First-principles data

orthorhombic Ba₂Sc₂O₅ (space group Ima2) by r²SCAN, harmonic => ω_upper/ω_lower of the lowest phonon gap (r2SCAN, 1 if none) 1.02, phonon zero-point energy computed with the r2SCAN functional 53.0 meV per atom, r2SCAN phonon entropy Sph(298 K) 217.8 J/(mol K)